Computed values

When amorphous Y₀.₆P₀.₄O₁.₉ on 4H-SiC is calculated with dielectric-dependent PBE0 (remark: a learned potential made the glass), the calculated E_g,ins is 7.459 eV. When amorphous Si₀.₉B₀.₁O₀.₄₃N₁.₀₁ on 4H-SiC is calculated with dielectric-dependent PBE0 (remark: a learned potential made the glass), the calculated E_g,ins is 5.834 eV.